First-principles data

Calculations on Zr<sub>2</sub>Ag<sub>2</sub>AlGa (P-6m2, no. 187) with r²SCAN (remark: doubtful: the cell and its end members may not have kept one structure) yield an energy of mixing from ZrAgAl and ZrAgGa in the P-6m2 structure of 0.461 meV/atom.